Simulation summary

r²SCAN+rVV10 run on rock-salt NdS (100) on a tetragonal Bi₂O₂Se (103) substrate (remark: this method failed a lab check: work of separation) finished: work of interfacial separation = 1.40 J/m^2
r²SCAN+rVV10 run on tetragonal HfO₂ (101) on a tetragonal SrAu₂O₄ (100) substrate finished: work of interfacial separation = 2.03 J/m^2, shortest nearest-neighbour distance across the interface = 1.96 angstrom, interface dipole potential = -0.0174 eV
r²SCAN+rVV10 run on trigonal CaCd₂Sb₂ (0001) on a tetragonal Ba₂ZnN₂ (101) substrate finished: work of interfacial separation = 1.10 J/m^2, shortest nearest-neighbour distance across the interface = 2.20 angstrom, interface dipole potential = 2.89 eV
r²SCAN+rVV10 run on fcc Pt (100) on a hexagonal Si₃N₄ (101̄0) substrate, coincidence cell 3 (remark: this method failed a lab check: work of separation) finished: work of interfacial separation = 2.96 J/m^2
r²SCAN+rVV10 run on orthorhombic NiSi (001) on an orthorhombic GeAsSe (001) substrate (remark: this method failed a lab check: work of separation) finished: work of interfacial separation = 0.88 J/m^2
r²SCAN+rVV10 run on Au (111)–C (001) (diamond type) interface (remark: this method failed its lab check) finished: work of separation (WoS) = 2.31 J/m^2, work of adhesion (capped at twice the metal surface energy) = 2.31 J/m^2, wetting angle = 27 ° [measured: Au on C (diamond): work of adhesion 0.12 J/m² (liquid metal, contact angle)]
r²SCAN+rVV10 run on Pnma PdSi(101) on I4/mcm CuAl2(211) finished: work of interfacial separation = 2.51 J/m^2, shortest nearest-neighbour distance across the interface = 2.27 angstrom, contact potential difference V_CPD = 0.628 eV
r²SCAN+rVV10 run on cubic GaAs (110) on a monoclinic Sb₂AsS₂ (201̄) substrate finished: work of interfacial separation = 0.327 J/m^2, shortest nearest-neighbour distance across the interface = 3.21 angstrom, interface dipole potential = -0.302 eV
r²SCAN+rVV10 run on P-421m BaTe3(100) on F-43m GaAs(111)A, fit 3 finished: work of interfacial separation = 0.795 J/m^2, shortest nearest-neighbour distance across the interface = 2.54 angstrom, interface dipole potential = 0.367 eV
r²SCAN+rVV10 run on rutile RuO₂ (100) on a cubic CdSe (110) substrate (remark: this method failed a lab check: work of separation) finished: work of interfacial separation = 0.80 J/m^2
r²SCAN+rVV10 run on Pm-3m TbHg(100) on I-42m Cu2ZnSiTe4(001) (remark: this method failed a lab check: work of separation) finished: work of interfacial separation = 2.36 J/m^2
r²SCAN+rVV10 run on trigonal La₂O₃ (0001) on a monoclinic LaVO₄ (010) substrate finished: work of interfacial separation = 0.787 J/m^2, shortest nearest-neighbour distance across the interface = 2.29 angstrom, interface dipole potential = -0.624 eV
r²SCAN+rVV10 run on cubic ZnS (110) on a cubic SrTiO₃ (100) substrate, coincidence cell 3 finished: work of interfacial separation = 0.600 J/m^2, shortest nearest-neighbour distance across the interface = 2.05 angstrom, interface dipole potential = 1.35 eV
r²SCAN+rVV10 run on cubic MgRh₂O₄ (100) on a rock-salt MgO (100) substrate finished: work of interfacial separation = 1.49 J/m^2, shortest nearest-neighbour distance across the interface = 2.01 angstrom, interface dipole potential = 0.838 eV
r²SCAN+rVV10 run on La (111)–orthorhombic perovskite-type LaInO₃ (100) interface (remark: the interface didn't stay intact; this method failed its lab check) finished: work of separation (WoS) = 3.32 J/m^2, work of adhesion (capped at twice the metal surface energy) = 1.70 J/m^2, wetting angle = 0 °
r²SCAN+rVV10 run on SiC (110) [F4̄3m] on a cubic Si (110) substrate finished: work of interfacial separation = 3.34 J/m^2, shortest nearest-neighbour distance across the interface = 1.88 angstrom, interface dipole potential = -0.10 eV